Simulation summary

r2SCAN+rVV10 predicts that orthorhombic RuInAs2 (space group Pmn21) has an enthalpy of formation of -0.17 eV per atom.

CHGNet 0.3.0 (machine-learned potential) predicts that CaNiO3 (space group I4/mcm) (remark: without LO-TO splitting) has a highest optical phonon frequency at Γ of 476 cm-1.